Calculated properties

We ran r²SCAN+rVV10 on trigonal In₃SCl₇ (P3m1) and found that its electron eff. mass (ab plane) is 0.38 m_0 and its electron effective mass along c is 0.56 m_0.
We ran r²SCAN+U on LaNiTeO6 (C2) and found that its electron effective mass at 14° from [101] is 1.9 m_0, its electron effective mass along b is 5.2 m_0 and its electron effective mass at 14° from [10−1] is 7.1 m_0.
We ran r²SCAN+rVV10 on BaInPbH (P3m1) and found that its electron eff. mass (ab plane) is 0.025 m_0 and its electron effective mass along c is 0.37 m_0.
We ran DFT (r2SCAN) on FrY2CuS4 (Cmcm) and found that its conduction-band effective mass along a is 0.32 m_0, its electron effective mass along b is 1.1 m_0 and its electron effective mass along c is 1.7 m_0.